First-principles data

crystal & space group & system & theory & remark & result & observed \\
\hline
C$_2$La$_2$N$_4$O & C2/c, #15 & - & r²SCAN & - & 2p orbital population per O atom (occupied states) 4.8; mean energy of the filled oxygen 2p states measured from the valence band edge -1.84 eV; 2p orbital population per N atom (occupied states) 3.8; mean energy of the filled nitrogen 2p states measured from the valence band edge -2.92 eV & - \\
C$_2$GaSV$_4$ & P$\bar{6}$m2, #187 & - & r²SCAN & metallic, and in good metals electrons carry most of the heat & bulk-to-shear modulus ratio 1.52; longitudinal sound velocity 7.82 km/s; S-wave velocity V$_S$ 4.63 km/s; average speed of sound 5.13 km/s; Debye temperature (Θ$_D$) 677 K; minimum lattice thermal conductivity κ$_{min}$ 1.9 W/mK & - \\
Hf(H$_2$PO$_4$)(PO$_4$)·2H$_2$O & P2$_1$, #4 & - & r2SCAN and r2SCAN+rVV10 & signs depend on the cell's orientation & linear EO (Pockels) coefficient r$_{43}$ -0.73 pm/V; linear EO (Pockels) coefficient r$_{22}$ 0.69 pm/V; linear EO (Pockels) coefficient r$_{52}$ 0.47 pm/V; linear EO (Pockels) coefficient r$_{12}$ -0.41 pm/V; linear EO (Pockels) coefficient r$_{32}$ -0.24 pm/V; linear EO (Pockels) coefficient r$_{61}$ -0.24 pm/V & - \\
β-salt of tartar & - & holes & r2SCAN with spin–orbit coupling & The holes are so heavy that they may hop rather than move in bands, which the calculation assumes & thermoelectric power at 600 K and a carrier density of 1e+18 cm⁻³ 820 μV K⁻¹; thermoelectric power at 600 K and a carrier density of 1e+19 cm⁻³ 622 μV K⁻¹; thermoelectric power at 600 K and a carrier density of 1e+20 cm⁻³ 423 μV K⁻¹; thermoelectric power at 600 K and a carrier density of 1e+21 cm⁻³ 223 μV K⁻¹ & - \\
MgS (magnesium monosulfide) & P3m1, #156 & - & PBEsol & - & enthalpy of formation -1.41 eV atom⁻¹ & MgS (Fm-3m): formation enthalpy -346 kJ/mol (298.15 K) \\
CrKMo$_2$O$_8$ & P$\bar{3}$m1, #164 & - & r2SCAN+U & - & distance to the convex hull 6 meV/atom; volumetric mass density 3.51 g cm⁻³ & - \\
Ir$_5$TiY$_4$ & P4/mmm, #123 & - & r²SCAN & - & orbital-resolved DOS at E$_F$ for Y 4d (eV⁻¹ per Y atom) 0.17; orbital-resolved DOS at E$_F$ for Ti 3d (eV⁻¹ per Ti atom) 0.70; orbital-resolved DOS at E$_F$ for Ir 5d (eV⁻¹ per Ir atom) 0.29 & - \\
Zn2Ga3Al4 & C2/m & - & r²SCAN & - & absorption cross section per particle volume (C$_{abs}$/V) for a small sphere immersed in water, 400 to 700 nm 2.5 μm²/μm³; absorption cross section per particle volume (C$_{abs}$/V) for a small sphere immersed in water, 700 to 1350 nm 0.89 μm²/μm³ & - \\